With DFT-r2SCAN, we obtain for Ag1 Ba2 Ga6 Hg3 (P-6m2) a volume of the conventional unit cell (12 atoms) of 280.8 Å³ and a volume per atom of 23.40 Å³.